DFT results

Task: estimate the DFT (r2SCAN) result for FeRh6Cu (P4/mmm).
Answer: mean Bader charge (Fe) 0.80 e, mean Bader charge (Rh) -0.18 e and mean Bader charge (Cu) 0.26 e

Task: estimate the DFT (r2SCAN) result for Ga₄Zn₃CuY₂ (#115).
Answer: plasma frequency 5.23 eV, rms Fermi velocity 7.86 ×10⁵ m/s, resistivity times mean free path 14.8 ×10⁻¹⁶ Ω m², lowest plasma frequency 4.91 eV, highest plasma frequency 5.39 eV and resistivity times mean free path along best axis 13.9 ×10⁻¹⁶ Ω m²

Task: estimate the DFT (r2SCAN) result for IrMgBa₃O₆ (#167).
Answer: bulk modulus 109 GPa

Task: estimate the DFT (PBEsol) result for ordered Cs₁.₅Rb₀.₅Se (#115).
Answer: elastic Debye temperature 112.2 K

Task: estimate the DFT (r2SCAN) result for Y2Ni2Sn3 (Cmcm).
Answer: interband ε2 (3 eV) 15 and interband ε2 (5 eV) 9.2

Task: estimate the hybrid DFT (HSE06) result for Ga₂Zn₃MgP₂N₈ (#1).
Answer: mean electron effective mass 0.32 m_e

Q: What does DFT (r2SCAN) give for LaBi10AuTa4O28 (P1)?
A: The shear modulus is 57 GPa and the Young's modulus is 143 GPa.

Task: estimate the r²SCAN+U result for CaTi4O8 (C2/m).
Answer: magnetisation 0.13 T

Task: estimate the r²SCAN+U result for TaMnO₄ (#2).
Answer: bulk modulus 177 GPa

Task: estimate the DFT (r2SCAN) result for the zinc sulfide (110)–Pt₂Ga₃ interface.
Answer: interface energy 1.00 J/m²

Task: estimate the DFT (r2SCAN) result for GaBa₂GeN (#11).
Answer: formation energy -0.8 eV/atom

Q: What does DFT (r2SCAN) give for Ga2TaNb3O12 (Cm)?
A: The formation energy is -2.7 eV/atom.

Task: estimate the r²SCANh result for BiY₃O₇ (#63).
Answer: formation energy -3.0 eV/atom

Task: estimate the hybrid DFT (HSE06) result for tungsten substituting for zirconium (W_Zr) in amorphous Zr₂Al₂O₇ (mean of the individual site values) (remark: this method missed its lab check; a learned potential made the glass).
Answer: vertical level above valence band (charge +2 to +1) 4.01 eV, vertical level below conduction band (charge +2 to +1) 1.26 eV, vertical level above valence band (charge +1 to +2) 1.68 eV, vertical level below conduction band (charge +1 to +2) 3.59 eV, vertical level above valence band (charge +1 to 0) 4.84 eV and vertical level below conduction band (charge +1 to 0) 0.43 eV

Task: estimate the r²SCAN with HSE06 band edges result for magnesium substituting for sodium (Mg_Na) in ZrRhNaO₄ (#74) (under the most favorable growth conditions for the defect).
Answer: formation energy with Fermi level in mid gap 0.40 eV

Q: What does DFT (r2SCAN) give for FeHf (#221)?
A: The interband ε2 (3 eV) is 22 and the interband ε2 (5 eV) is 12.